compound	symmetry	case	method	remark	result	experimental value
PbYb₂AlF₉	P-1	-	r2SCAN	-	E above hull 48 meV per atom; cohesive energy 5.09 eV atom⁻¹; total density of states (TDOS) at EF 0.99 per eV per atom; bare Sommerfeld coefficient 30.4 mJ/(mol K²); mass density 6.75 g/cc; heat of formation with spin-orbit effects included -3.676 eV atom⁻¹	-
chalcopyrite CuGaSe₂	I-42d	-	PBEsol	-	lowest zone-centre optic mode frequency (negative when imaginary) 63.83 1/cm; isotropically averaged linear thermal expansion coefficient (TEC) at 300 K 7.777 ppm/K; heat-capacity-weighted average of the mode Grüneisen parameters at 300 K 0.905; CP(T = 300 K) 95.00 J/(mol K); entropy at 298.15 K 144.84 J/(mol K)	linear thermal expansion coefficient 13 10⁻⁶/K (chalcopyrite, along a)
RuCo₂NiAl₄	P4/mmm	-	PBEsol+DMFT	-	linear specific heat coefficient γ 14.416 mJ/(mol K²)	-
NiAuSn2	Pmmn	-	PBEsol+DMFT	-	linear specific heat coefficient γ 4.300 mJ/(mol K²)	-
a-Si₀.₆Al₀.₄O₁.₀₆N₀.₅	-	-	r²SCAN+rVV10	a learned potential made the glass	vibrational entropy S_vib at 300 K 1.50 k_B per atom; ZPE 102 meV per atom	-
Rh₄IrCu	C2/m	-	r2SCAN	-	E above hull 47 meV per atom; cohesive energy 5.43 eV atom⁻¹; total density of states (TDOS) at EF 1.40 per eV per atom; bare Sommerfeld coefficient 19.80 mJ/(mol K²); mass density 13.65 g/cc; heat of formation with spin-orbit effects included 0.026 eV atom⁻¹	-
WRu₂Ni	P4/mmm	+1% [001] uniaxial strain	PBEsol+DMFT	-	linear specific heat coefficient γ 6.768 mJ/(mol K²)	-
KAsO₂	Pbcm	-	r2SCAN	-	lattice vibrational entropy at 50 K 12.8 J/(mol K); lattice vibrational entropy at 100 K 38.0 J/(mol K); lattice vibrational entropy at 200 K 79.2 J/(mol K); lattice vibrational entropy at 298 K 110.0 J/(mol K); lattice vibrational entropy at 600 K 172.0 J/(mol K); lattice vibrational entropy at 1000 K 220.8 J/(mol K)	-
PdGa₅	-	-	r2SCAN	-	volume change relative to the constituent elements -7.45 %; formation energy -128.4 kJ/mol; reaction energy for formation from competing phases 7.2 kJ/mol	-
ScCo₂IrB	P4/mmm	-	r2SCAN	-	E above hull 111 meV per atom; cohesive energy 5.83 eV atom⁻¹; total density of states (TDOS) at EF 0.32 per eV per atom; bare Sommerfeld coefficient 3.75 mJ/(mol K²); mass density 9.71 g/cc; heat of formation with spin-orbit effects included -0.464 eV atom⁻¹	-
Eu2Cd2As3	C2/m	-	r²SCAN+rVV10	-	E above hull 6 meV per atom; cohesive energy 3.32 eV atom⁻¹; total density of states (TDOS) at EF 0.13 per eV per atom; bare Sommerfeld coefficient 2.17 mJ/(mol K²); mass density 7.22 g/cc	-
ScMnNi₄	F-43m	-	r2SCAN	-	E above hull 0.0 meV per atom; cohesive energy 4.69 eV atom⁻¹; total density of states (TDOS) at EF 0.84 per eV per atom; bare Sommerfeld coefficient 11.82 mJ/(mol K²); mass density 7.30 g/cc	-